According to hybrid DFT (HSE06), CaLa4ON4 (Imm2) has a formation energy of -1.66 eV/atom. According to DFT (r2SCAN), CdPdF4 (I4/mcm) has an average volume per atom of 13.1 A^3/atom.